DFT results

## orthorhombic ordered HgTe<sub>0.75</sub>Se<sub>0.25</sub> in Pmn2<sub>1</sub>
r2SCAN + spin-orbit coupling results
remark: The undoped crystal's own electrons and holes change the coefficient by 10 μV/K or more up to 10¹⁹ per cm³ at 300 K, up to 10²⁰ at 600 K and up to 10²⁰ at 900 K, and the second set's often at heavier doping and lower temperature too. Those values, of which some even have their sign reversed, hang on the gap, and on giving electrons and holes the same relaxation time. r2SCAN usually makes a gap too narrow. HSE06 gives these bands no gap
undoped a-axis Seebeck coefficient at 300 K: -66 uV/K
undoped a-axis Seebeck coefficient at 600 K: -62 uV/K
undoped a-axis Seebeck coefficient at 900 K: -59 uV/K
Seebeck coefficient along b at zero doping and T = 300 K: -73 uV/K
Seebeck coefficient along b at zero doping and T = 600 K: -67 uV/K
Seebeck coefficient along b at zero doping and T = 900 K: -62 uV/K

## In2Se in Cmcm
r2SCAN+rVV10 results
interband contribution to ε<sub>2</sub> at 0.5 eV: 12
interband contribution to ε<sub>2</sub> at 0.75 eV: 18
interband contribution to ε<sub>2</sub> at 1 eV: 20
interband contribution to ε<sub>2</sub> at 1.25 eV: 26
interband contribution to ε<sub>2</sub> at 1.5 eV: 29
interband contribution to ε<sub>2</sub> at 2 eV: 23

## C11H8N2 in P-1
r2SCAN+rVV10 results
formation energy from the elements: 0.1 eV/atom

## tetragonal AgCuMg in P4/nmm
r2SCAN meta-GGA results
Cu–Cu nearest-neighbor distance: 2.48 angstrom
d<sub>NN</sub>(Mg–Cu): 2.71 angstrom
d<sub>NN</sub>(Mg–Ag): 2.85 angstrom

## monoclinic AuNpO<sub>8</sub>Sc<sub>2</sub> in C2/m
r2SCAN meta-GGA results
mean Bader basin volume V<sub>Bader</sub> of Au: 16.6 Å^3
mean Bader basin volume V<sub>Bader</sub> of Sc: 8.8 Å^3
mean Bader basin volume V<sub>Bader</sub> of Np: 13.1 Å^3
mean Bader basin volume V<sub>Bader</sub> of O: 13.5 Å^3

## tetragonal CaIrMnSi<sub>2</sub> in I-4m2
r2SCAN meta-GGA results
electric field gradient (EFG) V<sub>zz</sub> at silicon nuclei: 1.31 ×10²¹ V/m²
η<sub>Q</sub>(Si): 0.87

## orthorhombic AlHfRh in Pnma, Zn<sub>Al</sub> center, sublattice concentration 1/8
DFT (PBEsol) results
density of states N(E) averaged over approximately E<sub>F</sub> ± 0.4 eV: 0.487 states/eV per atom

## KHo2CuSe4 in Cmcm
HSE06 hybrid DFT results
remark: 4f levels left out
theoretical bandgap: 1.7 eV